Calculations on the B_{Ge}–As_{Ge} complex in germanium-I with HSE (remark: shallow levels aren't counted) yield a stable charge state for all Fermi levels in the gap of 0 e.